{"compound": "RbK₂NaCl₄ (rubidium potassium sodium chloride)", "space_group": "P2/m, No. 10", "method": "LDA", "cell volume [Å³]": 220.2, "number of formula units Z": 1, "volume per atom [Å³]": 27.53}
{"compound": "Y₂GaAlC (yttrium gallium aluminum carbide)", "space_group": "P4/mmm, No. 123", "method": "GGA-PBEsol", "volume of the conventional unit cell [Å³]": 93.91, "number of formula units Z": 1}